DFT results

HISS run on tetragonal TaNbMo6 in P4/mmm finished: cell volume V (8 atoms) = 126.7 Å³
HSE06 run on 2-MnP4 finished: cell volume V (Z = 2) = 142.6 Å³
r2SCAN+rVV10 run on monoclinic Tl3CeU2Se6 in C2/m finished: cell volume V (24 atoms) = 730.6 Å³, volume per atom = 30.44 Å³
HSE06 run on hexagonal ZrCu2Sb in P6_3/mmc finished: cell volume V = 137.6 Å³, number of atoms in the cell = 8
TM run on Y6AlGaN2 in Fm-3m finished: cell volume V (40 atoms) = 850.4 Å³, volume per atom = 21.26 Å³
PBE run on trigonal BaAg2S2 in P-3m1 finished: cell volume V (5 atoms) = 122.6 Å³
SG4 run on orthorhombic Mg2Ag3PdZn2 in Fmmm finished: cell volume V (32 atoms) = 506.3 Å³
PBEsol run on tetragonal Y4Ga2O in I4/mmm finished: cell volume V (Z = 2) = 312.5 Å³, volume per atom = 22.32 Å³
r²SCAN run on KCaReO5 in Cmcm finished: cell volume V = 497.9 Å³, number of formula units Z = 4, volume per atom = 15.56 Å³
PBEsol run on cubic BaSrCr2O6 in Fm-3m finished: cell volume V (40 atoms) = 453.1 Å³
PBEsol run on monoclinic CaHPO4 in Cc finished: cell volume V = 302.7 Å³, number of formula units Z = 4
r2SCAN+rVV10 run on monoclinic TaCl4 in C2/m finished: cell volume V = 484.0 Å³, number of atoms in the cell = 20, volume per atom = 24.20 Å³
PBEsol run on trigonal Ti2MoWFe8 in P3m1 (remark: doubtful) finished: cell volume V = 140.9 Å³, number of formula units Z = 1
PBEsol run on tetragonal Nb2SiN in P4/mmm finished: cell volume V (4 atoms) = 55.06 Å³
r²SCAN run on monoclinic NaGaGe2O6 in C2/c finished: cell volume V = 456.0 Å³, number of formula units Z = 4
vdW-DF2 run on Ca2InBi5 in I4/mmm finished: cell volume V (Z = 2) = 556.9 Å³
PBEsol run on B2 CoAl in Pm-3m finished: cell volume V = 22.49 Å³, number of atoms in the cell = 2
r²SCAN run on hexagonal La2Ga2I in P-6m2 finished: cell volume V = 142.1 Å³, number of atoms in the cell = 5
PBEsol run on rhombohedral CoAlH6 in R-3 finished: cell volume V (hexagonal axes) = 151.0 Å³, number of formula units Z = 3
rMS-RPBEl run on tetragonal Sc2S in I4/mmm finished: cell volume V = 218.0 Å³, number of formula units Z = 4
r2SCANh run on tetragonal MgHfN2 in I4_1/amd finished: cell volume V (16 atoms) = 177.9 Å³, volume per atom = 11.12 Å³
PBE run on Mg3CAs in Pm-3m finished: cell volume V = 83.00 Å³, number of atoms in the cell = 5
r²SCAN run on Sr4GaGe3 in Pmm2 finished: cell volume V (8 atoms) = 234.7 Å³, volume per atom = 29.34 Å³
PBEsol run on monoclinic TiC3O8 in C2 finished: cell volume V (24 atoms) = 211.9 Å³, volume per atom = 8.831 Å³